DFT results

We ran r²SCAN with HSE06 band edges on the V_{Li} defect in Li5O6Re (space group C2/m) (site 4h at 0 0.17 0.5) and found that its ZPL position for electron capture by a center of charge 0 is 2.16 eV, its relaxation energy E_rel (electron capture, initial charge 0) is 1.31 eV, its ⟨ħω⟩ (e⁻ capture, initial q = 0) is 57 meV, its lower bound on the electron–phonon coupling strength (Huang–Rhys S) for electron capture at defect charge 0 is 23.1, its configuration-coordinate crossing-point barrier for electron capture by the 0 charge state is 0.14 eV and its vertical emission energy for radiative electron capture by the 0 state is 0.86 eV.

We ran r²SCAN on the 119Sn Mössbauer spectrum of PdRhSn4 (space group P4/mmm) and found that its δ(Sn) relative to CaSnO3 or SnO2 is 1.97 mm/s, its Sn quadrupole splitting is 0.48 mm/s, its main component Vzz of the EFG tensor at Sn is -5.10 ×10²¹ V/m² and its electric field gradient asymmetry η at the tin nucleus is 0.95.

We ran GGA-PBEsol on HoCrO4 (space group I41/amd) (remark: doubtful) and found that its magnetic moment is 0.5 μB/atom.

We ran r²SCAN+rVV10 on Cr3Se4 (space group P-3m1) and found that its lightness (L*) is 61, its CIELAB a* is 3, its b* is -4 and its C* (CIELAB color) is 5.